TiO(SO4) [C2/c] by r2SCAN+rVV10 -> unit-cell volume (56 atoms) 659.1 Å³
SiClF$_3$ [R3m, No. 160] by r2SCAN+rVV10 -> unit-cell volume (hexagonal axes, 15 atoms) 270.6 Å³
Ga$_4$BSb$_5$ [I$\bar{4}$, No. 82] by PET-MAD-S 1.6 (machine-learned potential) -> unit-cell volume 525.0 Å³, number of atoms in the cell 20
NaHg$_2$GaS$_4$ [C2, No. 5] by PET-OMat-S (machine-learned potential) -> unit-cell volume 407.6 Å³, number of atoms in the cell 16
C$_2$H$_6$OS [P2$_1$/c, No. 14] by r2SCAN+rVV10 -> unit-cell volume (Z = 4) 378.8 Å³
Cs$_2$SnF$_6$ [P$\bar{3}$m1, No. 164] by PET-MAD-S 1.6 (machine-learned potential) -> unit-cell volume (9 atoms) 172.1 Å³
Sc$_2$Os [I4/mmm, No. 139] by r²SCAN -> unit-cell volume 121.3 Å³, number of formula units Z 2
In$_2$TiF$_6$ [P$\bar{3}$m1, No. 164] by WC -> unit-cell volume 140.1 Å³, number of atoms in the cell 9, volume per atom 15.56 Å³
Ba3Y [Fm-3m] by PET-OMat-S (machine-learned potential) -> unit-cell volume (Z = 4) 842.3 Å³
YTiAl$_2$O$_6$ [I$\bar{4}$2m, No. 121] by rVV10+U -> unit-cell volume 199.3 Å³, number of formula units Z 2, volume per atom 9.965 Å³
Hg4BeS4Te [Imm2] by BEEF-vdW -> unit-cell volume (20 atoms) 527.5 Å³, volume per atom 26.37 Å³
MnAuNi [I4mm, No. 107] by HSE (remark: not the ground state) -> unit-cell volume 88.59 Å³, number of atoms in the cell 6
K$_3$SbS$_4$ [I$\bar{4}$3m, No. 217] by r2SCAN+rVV10 -> unit-cell volume (16 atoms) 447.8 Å³
RhCd$_3$Cu$_4$ [I4/mmm, No. 139] by r²SCAN -> unit-cell volume 237.8 Å³, number of atoms in the cell 16
PrAuSi [P6$_3$mc, No. 186] by r²SCAN -> unit-cell volume 135.1 Å³, number of atoms in the cell 6
AgAl$_5$ [Pmmm, No. 47] by mBEEF -> unit-cell volume (Z = 1) 96.57 Å³